{"formula": "zinc carbodiimide (ZnCN2)", "sg": "C2/c", "xc": "r2SCAN+D4", "formation energy per atom [eV per atom]": -0.13}